DFT results

| Formula | Space group | Method | Result |
|---|---|---|---|
| Mo2Zn9Ga3 | P-3m1 | r2SCAN meta-GGA | plasma frequency 4.06 eV; rms Fermi velocity 6.44 ×10⁵ m/s; resistivity times mean free path 19.8 ×10⁻¹⁶ Ω m²; lowest plasma frequency 4.01 eV; highest plasma frequency 4.16 eV; resistivity times mean free path along best axis 18.8 ×10⁻¹⁶ Ω m² |
| YPd7As2 | I4/mmm | r2SCAN meta-GGA | plasma frequency 3.84 eV; rms Fermi velocity 4.48 ×10⁵ m/s; resistivity times mean free path 17.3 ×10⁻¹⁶ Ω m²; lowest plasma frequency 3.33 eV; highest plasma frequency 4.08 eV; resistivity times mean free path along best axis 14.8 ×10⁻¹⁶ Ω m² |
| V7Ge | Pm-3 | r2SCAN meta-GGA | plasma frequency 2.71 eV; rms Fermi velocity 1.99 ×10⁵ m/s; resistivity times mean free path 14.1 ×10⁻¹⁶ Ω m² |
| Rh5Pt4Ga4 | I4/m | r2SCAN meta-GGA | plasma frequency 2.99 eV; rms Fermi velocity 2.41 ×10⁵ m/s; resistivity times mean free path 14.6 ×10⁻¹⁶ Ω m²; lowest plasma frequency 2.80 eV; highest plasma frequency 3.34 eV; resistivity times mean free path along best axis 12.0 ×10⁻¹⁶ Ω m² |
| La2Y4Sb3N2 | I4/mmm | r2SCAN+rVV10 | plasma frequency 2.51 eV; rms Fermi velocity 3.35 ×10⁵ m/s; resistivity times mean free path 31.2 ×10⁻¹⁶ Ω m²; lowest plasma frequency 0.65 eV; highest plasma frequency 3.05 eV; resistivity times mean free path along best axis 21.6 ×10⁻¹⁶ Ω m² |
| Mn4BiSb3 | Pmm2 | r2SCAN meta-GGA | plasma frequency 4.44 eV; rms Fermi velocity 6.34 ×10⁵ m/s; resistivity times mean free path 17.4 ×10⁻¹⁶ Ω m²; lowest plasma frequency 4.37 eV; highest plasma frequency 4.48 eV; resistivity times mean free path along best axis 16.0 ×10⁻¹⁶ Ω m² |
| SrAlSi | P-6m2 | r2SCAN meta-GGA | plasma frequency 4.00 eV; rms Fermi velocity 6.28 ×10⁵ m/s; resistivity times mean free path 19.8 ×10⁻¹⁶ Ω m²; lowest plasma frequency 3.23 eV; highest plasma frequency 4.33 eV; resistivity times mean free path along best axis 17.1 ×10⁻¹⁶ Ω m² |
| Sc2PSe | R-3m | r2SCAN meta-GGA | plasma frequency 4.38 eV; rms Fermi velocity 5.99 ×10⁵ m/s; resistivity times mean free path 16.0 ×10⁻¹⁶ Ω m²; lowest plasma frequency 3.45 eV; highest plasma frequency 4.77 eV; resistivity times mean free path along best axis 13.6 ×10⁻¹⁶ Ω m² |
| LaNiN3 | Cmmm | r2SCAN meta-GGA | plasma frequency 1.55 eV; rms Fermi velocity 3.46 ×10⁵ m/s; resistivity times mean free path 82.6 ×10⁻¹⁶ Ω m²; lowest plasma frequency 0.83 eV; highest plasma frequency 2.29 eV; resistivity times mean free path along best axis 44.4 ×10⁻¹⁶ Ω m² |
| SrRu2Al9 | P6/mmm | r2SCAN meta-GGA | plasma frequency 3.74 eV; rms Fermi velocity 5.52 ×10⁵ m/s; resistivity times mean free path 21.5 ×10⁻¹⁶ Ω m²; lowest plasma frequency 3.30 eV; highest plasma frequency 4.48 eV; resistivity times mean free path along best axis 15.2 ×10⁻¹⁶ Ω m² |
| Zr2IrZn | P21/m | r2SCAN meta-GGA | plasma frequency 2.84 eV; rms Fermi velocity 3.66 ×10⁵ m/s; resistivity times mean free path 23.8 ×10⁻¹⁶ Ω m²; lowest plasma frequency 2.33 eV; highest plasma frequency 3.15 eV; resistivity times mean free path along best axis 19.4 ×10⁻¹⁶ Ω m² |
| Cr4Ir5Zn | P4/mmm | r2SCAN meta-GGA | plasma frequency 3.94 eV; rms Fermi velocity 2.89 ×10⁵ m/s; resistivity times mean free path 10.6 ×10⁻¹⁶ Ω m²; lowest plasma frequency 2.52 eV; highest plasma frequency 4.49 eV; resistivity times mean free path along best axis 8.33 ×10⁻¹⁶ Ω m² |
| SrAg3Au9 | C2/m | r2SCAN meta-GGA | plasma frequency 5.13 eV; rms Fermi velocity 9.29 ×10⁵ m/s; resistivity times mean free path 18.1 ×10⁻¹⁶ Ω m²; lowest plasma frequency 4.81 eV; highest plasma frequency 5.30 eV; resistivity times mean free path along best axis 17.0 ×10⁻¹⁶ Ω m² |
| VNiPd14 | P4/mmm | r2SCAN meta-GGA | plasma frequency 4.27 eV; rms Fermi velocity 3.05 ×10⁵ m/s; lowest plasma frequency 3.78 eV; highest plasma frequency 4.49 eV |
| NbFePd14 | P4/mmm | r2SCAN meta-GGA | plasma frequency 3.90 eV; rms Fermi velocity 3.12 ×10⁵ m/s; resistivity times mean free path 12.8 ×10⁻¹⁶ Ω m²; lowest plasma frequency 3.47 eV; highest plasma frequency 4.09 eV; resistivity times mean free path along best axis 12.1 ×10⁻¹⁶ Ω m² |
| In7Sn3 | C2/m | r2SCAN meta-GGA | plasma frequency 5.92 eV; rms Fermi velocity 9.24 ×10⁵ m/s; resistivity times mean free path 13.9 ×10⁻¹⁶ Ω m²; lowest plasma frequency 5.30 eV; highest plasma frequency 6.21 eV; resistivity times mean free path along best axis 12.6 ×10⁻¹⁶ Ω m² |
| YbMg2Cu9 | P6_3/mmc | r2SCAN meta-GGA | plasma frequency 4.75 eV; rms Fermi velocity 5.50 ×10⁵ m/s; resistivity times mean free path 12.9 ×10⁻¹⁶ Ω m²; lowest plasma frequency 3.80 eV; highest plasma frequency 6.23 eV; resistivity times mean free path along best axis 8.31 ×10⁻¹⁶ Ω m² |
| Eu5Ge3 | I4/mcm | r2SCAN meta-GGA | plasma frequency 1.20 eV; rms Fermi velocity 1.30 ×10⁵ m/s; resistivity times mean free path 57.1 ×10⁻¹⁶ Ω m²; lowest plasma frequency 0.73 eV; highest plasma frequency 1.38 eV; resistivity times mean free path along best axis 45.8 ×10⁻¹⁶ Ω m² |
| CuAu6 | R-3m | r2SCAN meta-GGA | plasma frequency 8.55 eV; rms Fermi velocity 13.1 ×10⁵ m/s; resistivity times mean free path 8.95 ×10⁻¹⁶ Ω m²; lowest plasma frequency 8.40 eV; highest plasma frequency 8.62 eV; resistivity times mean free path along best axis 8.84 ×10⁻¹⁶ Ω m² |
| HfTe | I4_1md | r2SCAN meta-GGA | plasma frequency 0.75 eV; rms Fermi velocity 3.47 ×10⁵ m/s; resistivity times mean free path 338 ×10⁻¹⁶ Ω m²; lowest plasma frequency 0.48 eV; highest plasma frequency 0.85 eV; resistivity times mean free path along best axis 272 ×10⁻¹⁶ Ω m² |
| CrRhPt | I4mm | r2SCAN meta-GGA | plasma frequency 4.81 eV; rms Fermi velocity 4.64 ×10⁵ m/s; resistivity times mean free path 10.8 ×10⁻¹⁶ Ω m²; lowest plasma frequency 3.29 eV; highest plasma frequency 5.42 eV; resistivity times mean free path along best axis 8.92 ×10⁻¹⁶ Ω m² |
| YAg | Pnma | r2SCAN meta-GGA | plasma frequency 2.88 eV; rms Fermi velocity 3.11 ×10⁵ m/s; resistivity times mean free path 20.4 ×10⁻¹⁶ Ω m²; lowest plasma frequency 2.32 eV; highest plasma frequency 3.30 eV; resistivity times mean free path along best axis 15.1 ×10⁻¹⁶ Ω m² |
| Zr4CoN2 | Cmcm | r2SCAN meta-GGA | plasma frequency 2.50 eV; rms Fermi velocity 2.92 ×10⁵ m/s; resistivity times mean free path 25.2 ×10⁻¹⁶ Ω m²; lowest plasma frequency 1.39 eV; highest plasma frequency 3.28 eV; resistivity times mean free path along best axis 15.9 ×10⁻¹⁶ Ω m² |
| WFeB4 | P-6m2 | r2SCAN meta-GGA | plasma frequency 2.17 eV; rms Fermi velocity 2.63 ×10⁵ m/s; resistivity times mean free path 32.1 ×10⁻¹⁶ Ω m²; lowest plasma frequency 1.58 eV; highest plasma frequency 2.41 eV; resistivity times mean free path along best axis 26.4 ×10⁻¹⁶ Ω m² |